Sc<sub>3</sub>IrGa<sub>5</sub> (space group Amm2, No. 38)
functional: r²SCAN
energy above hull (E<sub>hull</sub>): 71 meV/atom
cohesive energy of the solid: 4.45 eV/atom
DOS at the Fermi level: 0.33 per eV per atom
γ<sub>band</sub>: 6.93 mJ/(mol K²)
calculated density: 7.16 g/cm^3
heat of formation with spin-orbit effects included: -0.738 eV/atom

BaPt2Cu (space group R3m)
functional: r²SCAN
energy above hull (E<sub>hull</sub>): 101 meV/atom
cohesive energy of the solid: 4.88 eV/atom
DOS at the Fermi level: 0.72 per eV per atom
γ<sub>band</sub>: 6.76 mJ/(mol K²)
calculated density: 10.49 g/cm^3
heat of formation with spin-orbit effects included: -0.539 eV/atom

Ni<sub>3</sub>Pd<sub>2</sub>In<sub>8</sub> (space group Cmmm, No. 65)
functional: r²SCAN
energy above hull (E<sub>hull</sub>): 48 meV/atom
cohesive energy of the solid: 3.48 eV/atom
DOS at the Fermi level: 0.43 per eV per atom
γ<sub>band</sub>: 13.1 mJ/(mol K²)
calculated density: 8.72 g/cm^3

Pd<sub>5</sub>Zn<sub>3</sub> (space group Cmmm, No. 65)
functional: r²SCAN
energy above hull (E<sub>hull</sub>): 17 meV/atom
cohesive energy of the solid: 3.61 eV/atom
DOS at the Fermi level: 0.28 per eV per atom
γ<sub>band</sub>: 5.36 mJ/(mol K²)
calculated density: 10.6 g/cm^3

Nd<sub>3</sub>NiGa<sub>10</sub> (space group Pmmm, No. 47)
functional: r²SCAN
energy above hull (E<sub>hull</sub>): 0.0 meV/atom
DOS at the Fermi level: 0.24 per eV per atom
γ<sub>band</sub>: 8.0 mJ/(mol K²)
calculated density: 7.21 g/cm^3

La<sub>6</sub>InGe<sub>2</sub>S<sub>14</sub> (space group P3, No. 143)
functional: r²SCAN
energy above hull (E<sub>hull</sub>): 42 meV/atom
cohesive energy of the solid: 5.09 eV/atom
DOS at the Fermi level: 0.17 per eV per atom
γ<sub>band</sub>: 9.4 mJ/(mol K²)
calculated density: 4.62 g/cm^3

Cu6ZnGa2 (space group C2/m)
functional: r²SCAN
energy above hull (E<sub>hull</sub>): 28 meV/atom
cohesive energy of the solid: 3.48 eV/atom
DOS at the Fermi level: 0.26 per eV per atom
γ<sub>band</sub>: 5.58 mJ/(mol K²)
calculated density: 8.76 g/cm^3

Fr<sub>2</sub>AuO<sub>2</sub> (space group I4/mmm, No. 139)
functional: r2SCAN+rVV10
energy above hull (E<sub>hull</sub>): 6 meV/atom
DOS at the Fermi level: 0.40 per eV per atom
γ<sub>band</sub>: 4.70 mJ/(mol K²)
calculated density: 7.98 g/cm^3
heat of formation with spin-orbit effects included: -1.022 eV/atom

Nb<sub>5</sub>V<sub>2</sub>Mo<sub>5</sub> (space group C2/m, No. 12)
functional: r²SCAN
energy above hull (E<sub>hull</sub>): 54 meV/atom
cohesive energy of the solid: 5.87 eV/atom
DOS at the Fermi level: 0.72 per eV per atom
γ<sub>band</sub>: 20.5 mJ/(mol K²)
calculated density: 8.98 g/cm^3

Ba3Ag4In4 (space group C2/m)
functional: r²SCAN
energy above hull (E<sub>hull</sub>): 55 meV/atom
cohesive energy of the solid: 2.86 eV/atom
DOS at the Fermi level: 0.60 per eV per atom
γ<sub>band</sub>: 15.6 mJ/(mol K²)
calculated density: 6.49 g/cm^3

RuO3 (space group P6322)
functional: r²SCAN
energy above hull (E<sub>hull</sub>): 79 meV/atom
cohesive energy of the solid: 4.53 eV/atom
DOS at the Fermi level: 0.33 per eV per atom
γ<sub>band</sub>: 3.12 mJ/(mol K²)
calculated density: 5.91 g/cm^3

TiRuRhSb (space group I-4m2)
functional: r²SCAN
energy above hull (E<sub>hull</sub>): 104 meV/atom
cohesive energy of the solid: 5.34 eV/atom
DOS at the Fermi level: 0.19 per eV per atom
γ<sub>band</sub>: 1.84 mJ/(mol K²)
calculated density: 10.03 g/cm^3
heat of formation with spin-orbit effects included: -0.597 eV/atom

Co4NiPt (space group Pmmm)
functional: r²SCAN
energy above hull (E<sub>hull</sub>): 84 meV/atom
cohesive energy of the solid: 4.88 eV/atom
DOS at the Fermi level: 0.94 per eV per atom
γ<sub>band</sub>: 13.32 mJ/(mol K²)
calculated density: 11.65 g/cm^3
heat of formation with spin-orbit effects included: 0.000 eV/atom

Sn<sub>3</sub>Bi (space group Fm-3m, No. 225)
functional: r2SCAN+rVV10
energy above hull (E<sub>hull</sub>): 197 meV/atom
cohesive energy of the solid: 3.04 eV/atom
DOS at the Fermi level: 0.53 per eV per atom
γ<sub>band</sub>: 4.96 mJ/(mol K²)
calculated density: 8.47 g/cm^3
heat of formation with spin-orbit effects included: 0.202 eV/atom

TaMoC (space group C2/m, No. 12)
functional: r²SCAN
energy above hull (E<sub>hull</sub>): 54 meV/atom
cohesive energy of the solid: 7.48 eV/atom
DOS at the Fermi level: 0.37 per eV per atom
γ<sub>band</sub>: 2.58 mJ/(mol K²)
calculated density: 12.16 g/cm^3
heat of formation with spin-orbit effects included: -0.416 eV/atom

V<sub>2</sub>Fe<sub>4</sub>GeSi (space group P4/mmm, No. 123)
functional: r²SCAN
energy above hull (E<sub>hull</sub>): 36 meV/atom
cohesive energy of the solid: 4.82 eV/atom
DOS at the Fermi level: 0.35 per eV per atom
γ<sub>band</sub>: 6.48 mJ/(mol K²)
calculated density: 7.68 g/cm^3

CuAgZnAl (space group P4mm, No. 99)
functional: r²SCAN
energy above hull (E<sub>hull</sub>): 50 meV/atom
cohesive energy of the solid: 3.05 eV/atom
DOS at the Fermi level: 0.19 per eV per atom
γ<sub>band</sub>: 1.80 mJ/(mol K²)
calculated density: 7.70 g/cm^3

TiMn<sub>4</sub>Al (space group F-43m, No. 216)
functional: r²SCAN
energy above hull (E<sub>hull</sub>): 105 meV/atom
cohesive energy of the solid: 3.63 eV/atom
DOS at the Fermi level: 0.58 per eV per atom
γ<sub>band</sub>: 8.22 mJ/(mol K²)
calculated density: 6.12 g/cm^3

Y<sub>3</sub>SbSe (space group Pnma, No. 62)
functional: r2SCAN+rVV10
energy above hull (E<sub>hull</sub>): 44 meV/atom
cohesive energy of the solid: 5.07 eV/atom
DOS at the Fermi level: 0.51 per eV per atom
γ<sub>band</sub>: 6.00 mJ/(mol K²)
calculated density: 5.83 g/cm^3
heat of formation with spin-orbit effects included: -1.367 eV/atom

MgVNi<sub>2</sub> (space group P4/mmm, No. 123)
functional: r²SCAN
energy above hull (E<sub>hull</sub>): 72 meV/atom
cohesive energy of the solid: 4.04 eV/atom
DOS at the Fermi level: 0.63 per eV per atom
γ<sub>band</sub>: 5.96 mJ/(mol K²)
calculated density: 6.01 g/cm^3

NbRuAs (space group P-62m, No. 189)
functional: r²SCAN
energy above hull (E<sub>hull</sub>): 115 meV/atom
cohesive energy of the solid: 5.69 eV/atom
DOS at the Fermi level: 0.75 per eV per atom
γ<sub>band</sub>: 5.28 mJ/(mol K²)
calculated density: 9.68 g/cm^3

SrNi<sub>2</sub>Zn<sub>2</sub> (space group Fddd, No. 70)
functional: r²SCAN
energy above hull (E<sub>hull</sub>): 85 meV/atom
cohesive energy of the solid: 2.95 eV/atom
DOS at the Fermi level: 0.44 per eV per atom
γ<sub>band</sub>: 5.15 mJ/(mol K²)
calculated density: 6.18 g/cm^3

RbPa<sub>2</sub>Se<sub>5</sub> (space group Immm, No. 71)
functional: r2SCAN+rVV10
energy above hull (E<sub>hull</sub>): 27 meV/atom
cohesive energy of the solid: 5.13 eV/atom
DOS at the Fermi level: 0.29 per eV per atom
γ<sub>band</sub>: 5.44 mJ/(mol K²)
calculated density: 6.85 g/cm^3
heat of formation with spin-orbit effects included: -1.632 eV/atom

Ti<sub>6</sub>InGa (space group P-6m2, No. 187)
functional: r²SCAN
energy above hull (E<sub>hull</sub>): 24 meV/atom
cohesive energy of the solid: 4.42 eV/atom
DOS at the Fermi level: 0.45 per eV per atom
γ<sub>band</sub>: 8.56 mJ/(mol K²)
calculated density: 5.69 g/cm^3